| crystal | space group | case | functional | remark | E_form at the VBM (q = +3) [eV] | E_form at the VBM (q = +2) [eV] | E_form at the VBM (q = +1) [eV] |
|---|---|---|---|---|---|---|---|
| θ-aluminium oxide | C2/m | Al self-interstitial, under the most favorable growth conditions for the defect | r2SCAN with HSE06 band edges | further charges may be stable | -7.20 | -2.56 | 1.95 |